## Pb6BiSb2I3 (C2/m)
r2SCAN+rVV10 results
states at the Fermi level per eV per atom of its element (Pb 6s): 0.00
states at the Fermi level per eV per atom of its element (Pb 6p): 0.009
states at the Fermi level per eV per atom of its element (Bi 6s): 0.004
states at the Fermi level per eV per atom of its element (Bi 6p): 0.002
states at the Fermi level per eV per atom of its element (Sb 5s): 0.003
states at the Fermi level per eV per atom of its element (Sb 5p): 0.002

## monoclinic TlAc4I5 (C2/m, monoclinic)
r2SCAN+rVV10 results
states at the Fermi level per eV per atom of its element (Tl 6s): 0.002
states at the Fermi level per eV per atom of its element (Tl 6p): 0.14
states at the Fermi level per eV per atom of its element (Ac 6d): 1.03
states at the Fermi level per eV per atom of its element (Ac 5f): 0.072
states at the Fermi level per eV per atom of its element (I 5p): 0.057

## tetragonal ZrRuAl5 (P4/mmm, tetragonal)
r2SCAN results
states at the Fermi level per eV per atom of its element (Zr 4d): 0.63
states at the Fermi level per eV per atom of its element (Ru 4d): 0.55
states at the Fermi level per eV per atom of its element (Al 3p): 0.19

## rhombohedral Mg3Pd2Al7 (R-3m, rhombohedral)
r2SCAN results
states at the Fermi level per eV per atom of its element (Pd 4d): 0.16
states at the Fermi level per eV per atom of its element (Al 3p): 0.36